Calculated properties

[r2SCAN] hexagonal La₅Ge₃S [P6₃/mcm]: states at the Fermi level per eV per atom of its element (La 5d) = 0.76, states at the Fermi level per eV per atom of its element (La 4f) = 0.061, states at the Fermi level per eV per atom of its element (Ge 4s) = 0.007, states at the Fermi level per eV per atom of its element (Ge 4p) = 0.11, states at the Fermi level per eV per atom of its element (S 3p) = 0.031
[r2SCAN] triclinic Ca₃Co₃N₅ [P1̄]: states at the Fermi level per eV per atom of its element (Ca 3d) = 0.041, states at the Fermi level per eV per atom of its element (Co 3d) = 0.45, states at the Fermi level per eV per atom of its element (N 2p) = 0.13
[r2SCAN+rVV10] monoclinic GeIrS₄ [C2/m]: states at the Fermi level per eV per atom of its element (Ge 4s) = 0.014, states at the Fermi level per eV per atom of its element (Ge 4p) = 0.076, states at the Fermi level per eV per atom of its element (Ir 5d) = 1.46, states at the Fermi level per eV per atom of its element (S 3p) = 0.77
[r2SCAN+rVV10] orthorhombic CaMgBi₃ [Pbcm]: states at the Fermi level per eV per atom of its element (Ca 3d) = 0.39, states at the Fermi level per eV per atom of its element (Bi 6s) = 0.029, states at the Fermi level per eV per atom of its element (Bi 6p) = 0.57
[r2SCAN] orthorhombic Pd₂Cu₃Zn₃ [Pmmm]: states at the Fermi level per eV per atom of its element (Pd 4d) = 0.23, states at the Fermi level per eV per atom of its element (Cu 3d) = 0.10, states at the Fermi level per eV per atom of its element (Zn 3d) = 0.008
[r2SCAN] PrCd [Pm-3m]: states at the Fermi level per eV per atom of its element (Pr 5d) = 1.32, states at the Fermi level per eV per atom of its element (Cd 4d) = 0.012
[r2SCAN] BiNiSe [Pmn21]: states at the Fermi level per eV per atom of its element (Bi 6s) = 0.064, states at the Fermi level per eV per atom of its element (Bi 6p) = 0.24, states at the Fermi level per eV per atom of its element (Ni 3d) = 0.73, states at the Fermi level per eV per atom of its element (Se 4p) = 0.33
[r2SCAN] orthorhombic La₄AuGa₃ [Pmm2]: states at the Fermi level per eV per atom of its element (La 5d) = 0.89, states at the Fermi level per eV per atom of its element (La 4f) = 0.096, states at the Fermi level per eV per atom of its element (Au 5d) = 0.089, states at the Fermi level per eV per atom of its element (Ga 4s) = 0.019, states at the Fermi level per eV per atom of its element (Ga 4p) = 0.57
[r2SCAN] Sc3Cu4Zn2 [C2/m]: states at the Fermi level per eV per atom of its element (Sc 3d) = 1.17, states at the Fermi level per eV per atom of its element (Cu 3d) = 0.10, states at the Fermi level per eV per atom of its element (Zn 3d) = 0.014
[r2SCAN] tetragonal NiCuZn₅ [P4/mmm]: states at the Fermi level per eV per atom of its element (Ni 3d) = 0.56, states at the Fermi level per eV per atom of its element (Cu 3d) = 0.049, states at the Fermi level per eV per atom of its element (Zn 3d) = 0.009
[r2SCAN] Sc2FeGe2 [Pbam]: states at the Fermi level per eV per atom of its element (Sc 3d) = 0.59, states at the Fermi level per eV per atom of its element (Fe 3d) = 0.54, states at the Fermi level per eV per atom of its element (Ge 4s) = 0.015, states at the Fermi level per eV per atom of its element (Ge 4p) = 0.14
[r2SCAN] hexagonal CoIr₃ [P6₃/mmc]: states at the Fermi level per eV per atom of its element (Co 3d) = 1.11, states at the Fermi level per eV per atom of its element (Ir 5d) = 0.68
[r2SCAN] orthorhombic TiPS [Immm]: states at the Fermi level per eV per atom of its element (Ti 3d) = 0.23, states at the Fermi level per eV per atom of its element (P 3p) = 0.097, states at the Fermi level per eV per atom of its element (S 3p) = 0.049
[r2SCAN] Ba2MgAu4In3 [P-4m2]: states at the Fermi level per eV per atom of its element (Ba 5d) = 0.95, states at the Fermi level per eV per atom of its element (Au 5d) = 0.10, states at the Fermi level per eV per atom of its element (In 5s) = 0.066, states at the Fermi level per eV per atom of its element (In 5p) = 1.07
[r2SCAN] cubic Y₂PdAl [Fm3̄m]: states at the Fermi level per eV per atom of its element (Y 4d) = 0.65, states at the Fermi level per eV per atom of its element (Pd 4d) = 0.45, states at the Fermi level per eV per atom of its element (Al 3p) = 0.93
[r2SCAN] CaRh2Ga [P63/mmc]: states at the Fermi level per eV per atom of its element (Ca 3d) = 0.18, states at the Fermi level per eV per atom of its element (Rh 4d) = 0.56, states at the Fermi level per eV per atom of its element (Ga 4s) = 0.059, states at the Fermi level per eV per atom of its element (Ga 4p) = 0.28